DFT results

When B-Gd2O3 is calculated with r²SCAN, the unit cell volume is 433.8 Å³ and the number of atoms in the cell is 30.
When cubic Mg4RhPt6As6 (space group Im-3m, cubic) is calculated with r²SCAN, the unit cell volume is 563.7 Å³ and the number of formula units Z is 2.
We ran r²SCAN on orthorhombic Cs2O2 (space group Immm, orthorhombic) and found that its cell volume V is 210.4 Å³ and its number of formula units Z is 2.
When orthorhombic FrCuF3 (space group C222_1, orthorhombic) is calculated with r²SCAN, the conventional cell volume is 717.6 Å³ and the number of formula units Z is 8.
We ran PBEsol on CScMo (space group P3m1) and found that its unit-cell volume (Z = 3) is 128.6 Å³.
When trigonal Bi2SbTe3 (space group P-3m1, trigonal) is calculated with vdW-DF3-opt1, the cell volume V (Z = 2) is 399.5 Å³.
We ran PBE on tetragonal ErFeNiSi2 (space group I-4m2, tetragonal) and found that its unit cell volume (10 atoms) is 148.2 Å³ and its volume per atom is 14.82 Å³.
We ran r²SCAN on tetragonal ScPd5Te (space group P4/mmm, tetragonal) and found that its cell volume V is 122.1 Å³ and its number of formula units Z is 1.